Within OFR2, tetragonal LuScNb2Si2 (space group P4mm) is found to have a computed VBM–CBM gap of 0.00 eV.

monoclinic Ca8Fe3N8 (space group C2/m) was studied in HSE06 hybrid DFT, where its computed VBM–CBM gap equals 0.00 eV.

rhombohedral Pd3In2Sn3 (space group R-3m) was studied in HSE06 hybrid DFT, where its computed VBM–CBM gap equals 0.00 eV.

magnesite (magnesium carbonate) (space group R-3c) (-3% uniaxial strain parallel to [1-100]) was studied in ωB97X, where its computed VBM–CBM gap equals 12.58 eV.

monoclinic C6BrCl2N3O6 (space group C2) (at 1.5 gigapascals) was studied in DFT-LDA, where its computed VBM–CBM gap equals 2.24 eV.

The (11-20) surface of PtCu4Ga (space group P-3m1) (6.2 Å film) was studied in GGA-PBEsol, where its computed VBM–CBM gap equals 0.00 eV.

CdTe (space group P42/mnm) was studied in HSE06 hybrid DFT, where its computed VBM–CBM gap equals 1.69 eV. Experiment gives CdTe (F-43m) a band gap of 1.45 eV (298 K).

A 2D sheet of monoclinic Sb6S3Se2Te4 (space group Cm) (thickness 1 layer) was studied in vdW-DF3-opt1, where its computed VBM–CBM gap equals 0.59 eV.

rhombohedral Ag3SbTe3 (space group R3c) was studied in r²SCAN+rVV10, where its computed VBM–CBM gap equals 0.61 eV.

tetragonal Cs2TeCl4I2 (space group I4/mmm) was studied in DD-RSH-CAM, where its computed VBM–CBM gap equals 3.12 eV.

Within HSE06 hybrid DFT, cubic LiZrIrSn (space group F-43m) is found to have a computed VBM–CBM gap of 2.22 eV.

Within GGA-PBEsol, tetragonal GaAl3Bi4 (space group P-4m2) is found to have a computed VBM–CBM gap of 0.00 eV.

Within SCAN, trigonal MgCd3Zn2Se6 (space group P3m1) (biaxial ε∥ = +2.4%, (11-20) plane) is found to have a computed VBM–CBM gap of 1.01 eV.

La3AlTl3Sn2 (space group Cm) was studied in GGA-PBEsol, where its computed VBM–CBM gap equals 0.00 eV.

orthorhombic Na3USe4 (space group Cmmm) was studied in HSE06 hybrid DFT, where its computed VBM–CBM gap equals 1.77 eV.

Within HSE06 hybrid DFT, tetragonal SrRhSi3 (space group I4mm) is found to have a computed VBM–CBM gap of 0.00 eV.